* AlLuB8 (Cmmm): DFT (PBE) unit cell volume 392.4 Å³, number of formula units Z 4
* ordered SnSe0.5Te0.5 (I41/amd): r2SCAN meta-GGA volume of the unit cell (16 atoms) 477.8 Å³
* Ba2Pd4Sn3Bi (P-4m2): HSE06 hybrid DFT conventional cell volume (10 atoms) 250.8 Å³
* B5PAs2Sb2 (Imm2): DFT (PBEsol) unit cell volume (20 atoms) 293.5 Å³, volume per atom 14.68 Å³
* CuAlTe2 (I-42d): r²SCAN+rVV10 unit cell volume (Z = 4) 433.1 Å³
* Ta6As5P (P-62m): HSE06 hybrid DFT unit cell volume 203.1 Å³, number of atoms in the cell 12, volume per atom 16.92 Å³
* CdPd2Zr (Fm-3m): PET-OMAD-S (machine-learned potential) volume of the conventional unit cell 274.2 Å³, number of formula units Z 4
* ordered AgInSe0.5Te1.5 (C2): HSEsol unit cell volume 501.2 Å³, number of atoms in the cell 16